Computed values

DFT-LDA predicts that 1T-VTe2 in P-3m1 (-4.5% biaxial strain in the (0001) plane) has a lowest zone-center optical phonon frequency (negative if imaginary) of 108.0 cm^-1.
HSEsol predicts that Zr2CaTeO8 in Cmmm, no. 65 ((001) plane strained biaxially by -1.5%) has a lowest zone-center optical phonon frequency (negative if imaginary) of 77.10 cm^-1.
PET-OMat-S (machine-learned potential) gives NiCoIn2Sb2 in R3m, no. 160 ((10-10) biaxial strain, ε_∥ = +1%, ε_⊥ = 0) a lowest zone-center optical phonon frequency (negative if imaginary) of 72.51 cm^-1.
r2SCAN meta-GGA predicts that In3V4 in P6/mmm, no. 191 (same cell size and shape as Ti4In3) (remark: doubtful) has a lowest zone-center optical phonon frequency (negative if imaginary) of -42.62 cm^-1.
optB88-vdW predicts that AuSr2As in Fm-3m, no. 225 has a lowest zone-center optical phonon frequency (negative if imaginary) of 68.13 cm^-1.
r2SCAN meta-GGA predicts that ZnAg2SiS3Se in Cm, no. 8 (same cell size and shape as Ag2CdSiS3Se) has a lowest zone-center optical phonon frequency (negative if imaginary) of 46.43 cm^-1.
r2SCAN meta-GGA predicts that Li5NaH4At2 in C222, no. 21 has a lowest zone-center optical phonon frequency (negative if imaginary) of -32.60 cm^-1, an average ε_∞ of 4.248 and a n_avg (long-wavelength limit, mean over directions) of 2.061.
DFT (PBEsol) predicts that WRu5 in P-62m has a lowest zone-center optical phonon frequency (negative if imaginary) of 143.5 cm^-1.
DFT-LDA predicts that Ga3CuAs2Se2 in P-4m2, no. 115 (under 4.5 GPa) (remark: doubtful: differences from other cells or methods may come from unequal k-meshes, smearings or other settings) has a lowest zone-center optical phonon frequency (negative if imaginary) of 40.70 cm^-1.
PET-MAD-S 1.6+D3(BJ) (machine-learned potential) gives Sn3S4Se2 in C2/m, no. 12 (-3% [010] uniaxial strain) a lowest zone-center optical phonon frequency (negative if imaginary) of 53.62 cm^-1.
PET-OMAD-S+D3(BJ) (machine-learned potential) predicts that Al4InAs2Sb3 in Cm, no. 8 (-1% [010] uniaxial strain) has a lowest zone-center optical phonon frequency (negative if imaginary) of 37.50 cm^-1.
r2SCAN+D3(BJ) gives N in P6_3/mmc, no. 194 a lowest zone-center optical phonon frequency (negative if imaginary) of -53.28 cm^-1.
PET-OMat-S (machine-learned potential) gives HgCd2S2Te in P3m1, no. 156 a lowest zone-center optical phonon frequency (negative if imaginary) of 21.00 cm^-1, an orientation-averaged phonon thermal conductivity at 300 K of 1.074 W m⁻¹ K⁻¹, a κ_lat ⊥ c at 300 K of 1.271 W m⁻¹ K⁻¹, a c-axis κ_lat at 300 K of 0.680 W m⁻¹ K⁻¹ and an orientation-averaged phonon thermal conductivity at 300 K for isotopically pure material of 1.081 W m⁻¹ K⁻¹.
r2SCAN meta-GGA gives TlCs4Br5 in I4, no. 79 ((001) plane strained biaxially by -0.5%) a lowest zone-center optical phonon frequency (negative if imaginary) of 26.43 cm^-1, an average ε_∞ of 2.729, a n_avg (long-wavelength limit, mean over directions) of 1.652 and an extraordinary minus ordinary refractive index of -0.008.
MACE-MPA-0 (machine-learned potential) predicts that Co3Ga2Ge in Cmmm (+3.6% shear strain between [100] and [001]) has a lowest zone-center optical phonon frequency (negative if imaginary) of 104.1 cm^-1.
DFT (PBEsol) gives NiPd2 in I4/mmm, no. 139 a lowest zone-center optical phonon frequency (negative if imaginary) of 132.2 cm^-1.
DFT (PBEsol) gives AlB2-type TiB2 (uniaxial ε_[11-20] = -2.25%, ε_⊥ = 0) a lowest zone-center optical phonon frequency (negative if imaginary) of 526.8 cm^-1.
DFT (PBEsol) predicts that ThSi2-type YSi2 ((001) biaxial strain, ε_∥ = +1.5%, ε_⊥ = 0) has a lowest zone-center optical phonon frequency (negative if imaginary) of 101.5 cm^-1.
r2SCAN meta-GGA gives In2S in Cmcm a lowest zone-center optical phonon frequency (negative if imaginary) of -37.63 cm^-1.
DFT (PBEsol) gives MoSrF6 in C2/m, no. 12 a lowest zone-center optical phonon frequency (negative if imaginary) of 17.75 cm^-1.
r2SCAN meta-GGA gives GaInCdSe2Te2 in C2, no. 5 (-1.2% [001] uniaxial strain) a lowest zone-center optical phonon frequency (negative if imaginary) of 49.16 cm^-1, an average ε_∞ of 7.401 and a n_avg (long-wavelength limit, mean over directions) of 2.720.
DFT (PBEsol) predicts that Nb8Mn in I4/mmm has a lowest zone-center optical phonon frequency (negative if imaginary) of 100.3 cm^-1.
HSE12 predicts that Mo3Ir in Pm-3n has a lowest zone-center optical phonon frequency (negative if imaginary) of 72.62 cm^-1.
r2SCAN meta-GGA gives Ta6C5 in C2/m, no. 12 ((001) biaxial strain, ε_∥ = +2%, ε_⊥ = 0) a lowest zone-center optical phonon frequency (negative if imaginary) of 102.0 cm^-1.
r2SCAN+D3(BJ)-ATM gives LiBSe2 in I-42d a lowest zone-center optical phonon frequency (negative if imaginary) of 95.18 cm^-1, an average ε_∞ of 5.800, a n_avg (long-wavelength limit, mean over directions) of 2.408 and an extraordinary minus ordinary refractive index of 0.016.
r2SCAN meta-GGA predicts that Zr3HfO8 in P2/m, no. 10 has a lowest zone-center optical phonon frequency (negative if imaginary) of 88.67 cm^-1, an orientation-averaged phonon thermal conductivity at 300 K of 13.65 W m⁻¹ K⁻¹ and an orientation-averaged phonon thermal conductivity at 300 K for isotopically pure material of 13.79 W m⁻¹ K⁻¹.
HSE06 hybrid DFT predicts that VTiHfN3 in P3m1, no. 156 has a lowest zone-center optical phonon frequency (negative if imaginary) of 138.3 cm^-1.
HSEsol gives chi-Co3W (remark: doubtful) a lowest zone-center optical phonon frequency (negative if imaginary) of 108.5 cm^-1.
HSE06+D3 predicts that Al2SeSBr2 in P-1, no. 2 (same cell size and shape as Al2SeSCl2) has a lowest zone-center optical phonon frequency (negative if imaginary) of 43.46 cm^-1.
SevenNet-l3i5 (machine-learned potential) predicts that W4Cr in I4/m has a lowest zone-center optical phonon frequency (negative if imaginary) of 98.66 cm^-1.
DFT (PBEsol) gives VNbO5 in Pnma, no. 62 a lowest zone-center optical phonon frequency (negative if imaginary) of 11.45 cm^-1.